[r2SCAN] largely disordered TlW/a-ZrO2, with 4.5 O/nm² at the interface (remark: a learned potential made the glass): work function of the parted electrode = 4.398 eV
[r2SCAN] crystalline Rh3Hf/a-Al2O3, with 7 O/nm² at the interface (remark: a learned potential made the glass): work function of the parted electrode = 4.975 eV, unrelaxed work of separation = 3.171 J/m²
[r2SCAN] crystalline MoTiN2/a-HfO2 (remark: a learned potential made the glass): work function of the parted electrode = 3.148 eV, unrelaxed work of separation = 2.090 J/m²
[r2SCAN] crystalline Nb3HfC4 on amorphous Al2O3 with 7 O/nm² between them (remark: a learned potential made the glass): work function of the parted electrode = 5.061 eV
[r2SCAN] largely disordered NiTa/a-ZrO2, with 7 O/nm² at the interface (remark: a learned potential made the glass): work function of the parted electrode = 4.800 eV
[r2SCAN] Ag3Y/a-ZrO2 (remark: a learned potential made the glass): work function of the parted electrode = 3.078 eV, unrelaxed work of separation = 2.436 J/m²
[r2SCAN] crystalline Mo3TaN4/a-ZrO2, with 7 O/nm² at the interface (remark: a learned potential made the glass): work function of the parted electrode = 6.433 eV
[r2SCAN] crystalline Ti3AlN4/a-HfSiO4, with 2 O/nm² at the interface (remark: a learned potential made the glass): work function of the parted electrode = 4.490 eV, unrelaxed work of separation = 2.390 J/m²